monoclinic hafnium oxide / DFT (PBEsol) / volume of the conventional unit cell (Z = 4): 137.0 Å³
K2NaInP2 [Ibam] / HSE06 hybrid DFT / volume of the conventional unit cell (Z = 4): 659.3 Å³
MgZr2Ag [P4mm, No. 99] / r2SCAN meta-GGA / volume of the conventional unit cell (Z = 1): 84.96 Å³
C8H4Sb2 [P21/c] / HSE06+D3 / volume of the conventional unit cell (Z = 2): 489.0 Å³ / volume per atom: 17.46 Å³
SrFeCO2 [P4/mmm, No. 123] / SevenNet-0 (machine-learned potential) / volume of the conventional unit cell: 59.05 Å³ / number of atoms in the cell: 5 / volume per atom: 11.81 Å³
LaYO2(CN2) [P2/m] / r2SCAN+rVV10 / volume of the conventional unit cell: 210.4 Å³ / number of formula units Z: 2
Sc6Ga2N [Fm-3m] / r2SCAN meta-GGA / volume of the conventional unit cell (36 atoms): 676.1 Å³
NbZr2W3N6 [P3m1] / DFT (PBE) / volume of the conventional unit cell: 130.9 Å³ / number of formula units Z: 1 / volume per atom: 10.91 Å³
CuAu-I ordered InGaAs2 [P-4m2] / DFT-LDA / volume of the conventional unit cell: 100.6 Å³ / number of formula units Z: 1 / volume per atom: 25.15 Å³
MgGaInSe2Te2 [C2] / vdW-DF / volume of the conventional unit cell: 469.7 Å³ / number of atoms in the cell: 14
B4C3 [R-3m, No. 166] / DFT (PBEsol) / volume of the conventional unit cell (hexagonal axes): 131.8 Å³ / number of formula units Z: 3
Ni3CuAl3 [R3m, No. 160] / EAM (force field) (remark: doubtful: it relaxed to a cell whose proportions differ from the given one's by over 8%) / volume of the conventional unit cell (hexagonal axes, 21 atoms): 282.2 Å³